Computed values

1. tetragonal La (I4/mmm): PBEsol+D3 unit cell volume (2 atoms) 63.61 Å³
2. Lu5AlTeO12 (C2): HSE06 unit cell volume (Z = 2) 469.3 Å³
3. rhombohedral La16Bi15InO48 (R3): B3LYP unit cell volume (hexagonal axes, 240 atoms) 4346 Å³
4. orthorhombic Cd3SbI3 (Pmm2): r2SCAN+rVV10 unit cell volume (7 atoms) 272.2 Å³
5. monoclinic Pd6CuAg3Sb2 (Cm): PBEsol unit cell volume 379.3 Å³, number of atoms in the cell 24
6. Sr8Ir4Fe3Co (R3m): SevenNet-0 (machine-learned potential) unit cell volume (hexagonal axes) 1598 Å³, number of formula units Z 3
7. tetragonal ZrAgSi2 (P4/nmm): r²SCAN unit cell volume (8 atoms) 136.0 Å³
8. tetragonal Ag2InO4 (I41/a): PBEsol unit cell volume (28 atoms) 332.3 Å³
9. monoclinic KBrF2 (C2/m): HSE06 unit cell volume (Z = 2) 196.4 Å³, volume per atom 24.55 Å³
10. rhombohedral ordered Sn0.4Si0.6C (R3m): PBEsol unit cell volume (hexagonal axes, 30 atoms) 375.1 Å³
11. rhombohedral AlInGa2S6 (R3): PBE+D3 unit cell volume (hexagonal axes) 575.2 Å³, number of formula units Z 3, volume per atom 19.17 Å³
12. R8 Si (R-3): PBE unit cell volume (hexagonal axes) 438.9 Å³, number of atoms in the cell 24, volume per atom 18.29 Å³
13. monoclinic Sr6BiSb2As (P21/c): r2SCAN+rVV10 unit cell volume 794.4 Å³, number of formula units Z 2, volume per atom 39.72 Å³
14. tetragonal Ca2Ag2SeTeF2 (P4mm): PBE0 unit cell volume 158.1 Å³, number of formula units Z 1, volume per atom 19.76 Å³
15. SrIn (Fdd2): r²SCAN unit cell volume (Z = 32) 2204 Å³
16. tetragonal Ba(N3)Cl (I-4m2): r²SCAN unit cell volume 232.5 Å³, number of atoms in the cell 10